First-principles data

At the r2SCAN+rVV10 level, calcite CaCO3 (R-3c) shows a volume of the conventional unit cell (hexagonal axes, Z = 6) of 365.1 Å³.

According to r2SCAN+U, MgFe2O4 (C2/m) has a conventional cell volume (Z = 2) of 146.4 Å³.

At the GGA-PBE level, LuCuSn (P63mc) shows a unit cell volume (Z = 2) of 127.1 Å³.

According to GGA-PBEsol, Mn4Co2PdNi (Amm2) (remark: doubtful: the cells may differ in a second way, such as a distortion that only some of them made, so their differences needn't come from the stated change) has a cell volume V (16 atoms) of 196.3 Å³ and a volume per atom of 12.27 Å³.

At the PET-OMat-S (machine-learned potential) level, Sc2SbAsSe6 (Pm) shows a cell volume (Z = 1) of 264.7 Å³ and a volume per atom of 26.47 Å³.

According to GGA-PBEsol, Pb2SnTiO6 (P4/mmm) has a unit-cell volume (Z = 1) of 128.0 Å³.

According to PET-MAD-S 1.6 (machine-learned potential), InBAsSb (R3m) (remark: doubtful: it relaxed to a cell whose proportions differ from the given one's by over 8%) has a volume of the conventional unit cell (hexagonal axes, Z = 3) of 267.1 Å³.

According to MACE-MPA-0 (machine-learned potential), Cd7S2Se5 (R-3m) has a volume of the unit cell (hexagonal axes) of 959.7 Å³ and a number of atoms in the cell of 42.

At the r²SCAN level, Ba4OF6 (P-42m) shows a conventional cell volume of 235.3 Å³, a number of formula units Z of 1 and a volume per atom of 21.39 Å³.

According to r2SCAN+rVV10, C12H16Br2CuN8 (C2/c) has a cell volume (156 atoms) of 1616 Å³ and a volume per atom of 10.36 Å³.

According to Stillinger-Weber (force field), CdZnSeTe (P3m1) has a unit cell volume of 111.3 Å³, a number of formula units Z of 1 and a volume per atom of 27.84 Å³.

According to SevenNet-l3i5 (machine-learned potential), Zr4Ti4Ag3Au (I4mm) has a unit cell volume (24 atoms) of 465.5 Å³.

At the GGA-PBEsol level, PbSi3 (P-3m1) shows a volume of the unit cell (Z = 2) of 193.6 Å³ and a volume per atom of 24.20 Å³.

According to PET-OMAD-S (machine-learned potential), Pd9AlSn2 (P-3m1) has a volume of the conventional unit cell of 182.3 Å³ and a number of atoms in the cell of 12.

According to r²SCAN, MgNi14Ir (Amm2) has a volume of the unit cell of 355.5 Å³ and a number of formula units Z of 2.

According to HSE, CoCuAg8 (Cmmm) (remark: not the ground state) has a conventional cell volume (Z = 2) of 334.7 Å³.

According to r2SCAN+U, Mn3Ti3O8 (P43212) has a unit-cell volume of 650.2 Å³ and a number of atoms in the cell of 56.

According to SevenNet-0 (machine-learned potential), AuCl (I41/amd) has a unit-cell volume of 454.9 Å³ and a number of atoms in the cell of 16.

According to SevenNet-0 (machine-learned potential), NiAuCo2In2 (P3m1) has a cell volume V (Z = 1) of 91.09 Å³.

According to rVV10, alpha-KYbW2O8 has a cell volume of 640.3 Å³, a number of atoms in the cell of 48 and a volume per atom of 13.34 Å³.

At the r2SCAN+rVV10 level, SnSe2 (I-42d) shows a unit cell volume of 365.6 Å³ and a number of atoms in the cell of 12.

According to HISS, MgAu3 (I4/mmm) has a unit-cell volume of 138.9 Å³, a number of atoms in the cell of 8 and a volume per atom of 17.36 Å³.

At the PET-MAD-S 1.6 (machine-learned potential) level, YB2C2 (P4/mbm) shows a volume of the conventional unit cell of 103.9 Å³ and a number of atoms in the cell of 10.

At the GGA-PBEsol level, AgCuF6 (R-3) shows a unit cell volume (hexagonal axes, 24 atoms) of 322.1 Å³.

According to PET-OMat-S+D3(BJ) (machine-learned potential), Al5NP4 (Imm2) has a volume of the unit cell (Z = 2) of 355.9 Å³.

At the r²SCAN level, K2Nb6P3S6 (P-62m) shows a unit-cell volume of 333.4 Å³ and a number of atoms in the cell of 17.

At the GGA-PBEsol level, V2FeAu (P4/mmm) shows a unit-cell volume (Z = 1) of 53.51 Å³.

At the GGA-PBEsol level, ZnSiO3 (Ibam) (remark: doubtful: the cells may differ in a second way, such as a distortion that only some of them made, so their differences needn't come from the stated change) shows a unit cell volume (40 atoms) of 562.4 Å³.

According to GGA-PBEsol, TiSiC2 (P3m1) has a unit cell volume (Z = 3) of 139.4 Å³.

At the GGA-PBEsol level, LaYRu6Si4 (P6/mmm) shows a unit cell volume of 192.5 Å³ and a number of atoms in the cell of 12.

According to rVV10, TlInP2Se6 (P-1) has a unit cell volume (Z = 2) of 548.4 Å³.

At the EAM (force field) level, Fe3Co5 (Pm) (remark: doubtful) shows a volume of the conventional unit cell (8 atoms) of 90.32 Å³ and a volume per atom of 11.29 Å³.